Within r2SCAN with spin–orbit coupling, Hf2VPt (space group P4/mmm) is found to have a spin magnetisation of 0.31 T. FeNi6Pt (space group P-6m2) was studied in r2SCAN with spin–orbit coupling, where its spin magnetisation equals 1.03 T. Fe3Ir (space group P4/mmm) was studied in r2SCAN with spin–orbit coupling, where its spin magnetisation equals 2.18 T. Co2Hf3Si3 (space group Cmcm) was studied in r2SCAN with spin–orbit coupling, where its spin magnetisation equals 0.13 T. Within r2SCAN with spin–orbit coupling, CoHf3S6 (space group R-3) is found to have a spin magnetisation of 0.11 T. Within r2SCAN with spin–orbit coupling, TiCo6P4 (space group P-6m2) is found to have a spin magnetisation of 0.38 T. Within r2SCAN with spin–orbit coupling, Co6GaV (space group P4/mmm) is found to have a spin magnetisation of 0.86 T. Within r2SCAN with spin–orbit coupling, Cr2CoRh9 (space group P4/mmm) is found to have a spin magnetisation of 0.05 T.